Computed values

According to r2SCAN+rVV10, Pb1 S2 Sr1 (R-3m, No. 166) has a cell volume V (hexagonal axes, Z = 3) of 322.6 Å³. According to r²SCAN, Ba2Mn2FeCoP4 (C222) (remark: doubtful: the cells may be in different spin or electronic states, so their differences needn't come from the stated change) has a cell volume V of 359.7 Å³, a number of formula units Z of 2 and a volume per atom of 17.98 Å³. At the rVV10 level, C4 Te6 (P21/c, No. 14) shows a cell volume V of 547.5 Å³ and a number of formula units Z of 2. At the r²SCAN level, Hf1 Lu1 Pt4 Sn2 (P63/mmc, No. 194) shows a cell volume V (Z = 2) of 302.2 Å³. According to HSE06, Cd3Zn5O8 (Pmc21) has a cell volume V (32 atoms) of 428.5 Å³. According to r²SCAN, lithium trivanadate (P21/m, No. 11) has a cell volume V of 269.3 Å³ and a number of atoms in the cell of 24. At the r²SCAN level, Ag1 I2 O8 V1 (Pccn, No. 56) shows a cell volume V of 2692 Å³ and a number of atoms in the cell of 192. According to mBEEF, Al1 O1 P1 Se2 Te1 (P1, No. 1) has a cell volume V of 163.1 Å³ and a number of atoms in the cell of 6. According to r²SCAN, Y2MgNi4Ga3 (P-4m2) has a cell volume V (Z = 1) of 164.5 Å³. At the r²SCAN level, chromium diphosphide (C2/m, No. 12) shows a cell volume V (12 atoms) of 150.4 Å³ and a volume per atom of 12.53 Å³. At the r2SCAN+D3(BJ) level, Ni2PtSe6 (R-3) shows a cell volume V (hexagonal axes) of 508.3 Å³, a number of atoms in the cell of 27 and a volume per atom of 18.83 Å³. At the r²SCAN level, Be1 Mg1 Ni1 Sn1 (F-43m, No. 216) shows a cell volume V (16 atoms) of 232.8 Å³ and a volume per atom of 14.55 Å³. At the r²SCAN level, Rh3CuZn4 (I4/mmm) shows a cell volume V of 209.4 Å³, a number of formula units Z of 2 and a volume per atom of 13.09 Å³. According to PBEsol, RuCu (P-6m2) has a cell volume V of 25.27 Å³ and a number of formula units Z of 1. According to GFN1-xTB (tight binding), Al3GaP3As (Amm2) has a cell volume V of 347.1 Å³ and a number of formula units Z of 2. According to r2SCAN+rVV10, LiCaBi2I (P4/nmm) has a cell volume V (Z = 2) of 290.0 Å³.